First-principles data

Q: What does r²SCAN + SOC give for tetradymite (Bi<sub>2</sub>Te<sub>2</sub>S) [R-3m] (remark: The undoped crystal's own electrons and holes change the coefficient by 10 μV/K or more up to 10¹⁸ per cm³ at 300 K, up to 10¹⁹ at 600 K and up to 10²⁰ at 900 K, and the second set's often at heavier doping and lower temperature too. Those values, of which some even have their sign reversed, hang on the gap, and on giving electrons and holes the same relaxation time. r2SCAN usually makes a gap too narrow. HSE06 gives these bands a gap of 0.18 eV)?
A: The undoped Seebeck coefficient at 300 K in the density-of-states scattering model is -318 uV/K, the undoped Seebeck coefficient at 600 K in the density-of-states scattering model is -177 uV/K and the undoped Seebeck coefficient at 900 K in the density-of-states scattering model is -129 uV/K.

Task: estimate the HSE06 result for TaIn2 [P4/mmm].
Answer: near-Fermi-level density of states (DOS, window half-width ≈ 0.4 eV) 0.335 states/eV per atom and maximum phonon frequency at Γ (simulation cell) 182.7 cm⁻¹

Q: What does r2SCAN give for Al<sub>2</sub>CuTi [P4/mmm]?
A: The compression modulus is 126 GPa.

Q: What does the study of doping limits (r²SCAN+rVV10, against HSE06's band edges) give for Bi3ScS6 [R-3]?
A: The n-type doping limit below the CBM is 0.41 eV, the p-type Fermi level limit above E<sub>v</sub> is 0.62 eV and the higher of the two doping limits, each measured into the gap from its band edge is 0.62 eV.